Crystal & Space group & Theory & Formation energy [eV per atom] \\
\hline
Cs2 I6 Na1 Sm1 & Fm-3m & r²SCAN+rVV10 & -1.68 \\